| Compound | Functional | Remark | Hydrostatic pressure [GPa] |
|---|---|---|---|
| melt-quenched amorphous Si–C–N (21 at.% Si, 63 at.% C and 16 at.% N, 2.196 g/cc) | r2SCAN+rVV10 | a learned potential made the glass | -3.6 |
| amorphous Si44H35C21 at 1.864 g/cm³ | r2SCAN+rVV10 | a learned potential made the glass; the alloy has partly unmixed | -0.9 |